DFT results

MoNi5 (No. 189) by HISS => frequency of the lowest Γ-point optical mode (negative values denote imaginary frequencies) 128.0 1/cm
Sn4TiV (No. 140) by DFT-r2SCAN => Ti–V nearest-neighbor distance 2.85 Å, V–Sn nearest-neighbor distance 2.87 Å
B12H12Mg (No. 9) by r2SCAN+rVV10 => mean Bader charge on magnesium atoms 1.77 e, mean Bader charge on boron atoms 0.50 e, mean Bader charge on hydrogen atoms -0.64 e
shimazakiite-4O (B2Ca2O5) by DFT-r2SCAN => electron Fröhlich coupling constant 2.52, stabilisation energy of the electron polaron 173 meV, electron polaron mass 0.91 mₑ, effective longitudinal optical phonon frequency 66 meV
a-Se0.6Si0.19In0.14As0.07 by DFT-r2SCAN (remark: a learned potential made the glass) => ε(0) 9.893
HoIr (No. 221) by r2SCAN+rVV10 (remark: 4f moments left out) => spin moment at the Ir site 0.18 μB
MoSi4TiV2 (No. 25) by DFT-HSE06 (remark: doubtful: it relaxed to a cell whose proportions differ from the given one's by over 8%) => cell volume per atom 13.7 Å³ per atom
MoRh6Ti (No. 123) by DFT-r2SCAN => bulk modulus B 275 GPa